Simulation summary

DFT (PBEsol) predicts that HoRuGa$_{3}$ [Pm$\bar{3}$m] has a cell volume V of 252.4 Å³ and a number of atoms in the cell of 15.